Computed values

| compound | system | theory | outward relaxation of surface S atoms relative to the slab center [angstrom] |
|---|---|---|---|
| pyrite-type ZnS2 (110) | top layer S, then Zn2S2 | r²SCAN | 0.11 |